At the r²SCAN+D3(BJ) level, monoclinic P2Se [C2/m, No. 12] shows a volume of the conventional unit cell (12 atoms) of 284.2 Å³.

At the HSE06 level, orthorhombic SrSO [Imm2, No. 44] shows a unit cell volume (6 atoms) of 127.2 Å³.

According to r²SCAN+rVV10, triclinic EuAg7GaSn3Te4Se8 [P1, No. 1] has a unit cell volume (Z = 1) of 684.7 Å³ and a volume per atom of 28.53 Å³.

At the r2SCAN level, MgTi4Rh5 [P4/mmm] shows a unit-cell volume of 148.0 Å³ and a number of atoms in the cell of 10.

According to PBEsol, orthorhombic In2BSb3 [Imm2, No. 44] has a conventional cell volume (12 atoms) of 336.0 Å³.

At the HISS level, tetragonal LaNiSi [I41md, No. 109] shows a cell volume V of 243.3 Å³, a number of atoms in the cell of 12 and a volume per atom of 20.27 Å³.

According to r²SCAN+rVV10, rhombohedral BiSb3Te6 [R3m, No. 160] has a volume of the unit cell (hexagonal axes) of 1002 Å³ and a number of atoms in the cell of 30.

At the EAM (force field) level, orthorhombic TaW [Cmmm, No. 65] shows a volume of the unit cell (Z = 2) of 67.06 Å³ and a volume per atom of 16.77 Å³.

At the r2SCAN level, cubic MgCo4Zn [F-43m, No. 216] shows a volume of the conventional unit cell of 304.6 Å³, a number of formula units Z of 4 and a volume per atom of 12.69 Å³.

At the HSE06+D3 level, rhombohedral YClAt2 [R3m, No. 160] shows a cell volume (hexagonal axes) of 440.2 Å³ and a number of atoms in the cell of 12.

At the PBEsol level, orthorhombic Ag2Zn5Al [Pbam, No. 55] shows a volume of the conventional unit cell of 238.5 Å³ and a number of formula units Z of 2.

According to r2SCAN, rhombohedral RhAl3 [R-3m, No. 166] has a unit-cell volume (hexagonal axes) of 180.3 Å³ and a number of formula units Z of 3.

According to r²SCAN+rVV10, tetragonal NdSbTe [P4/nmm, No. 129] has a cell volume V (Z = 2) of 178.1 Å³.

At the r2SCAN level, monoclinic Mg2GeSiO6 [Cc, No. 9] shows a cell volume of 419.2 Å³ and a number of formula units Z of 4.

According to r2SCAN, tetragonal VMnSb4 [I422, No. 97] has a cell volume (12 atoms) of 254.6 Å³.

At the r2SCAN level, tetragonal La5In2Ge [I4/mcm, No. 140] shows a unit cell volume (Z = 4) of 1032 Å³.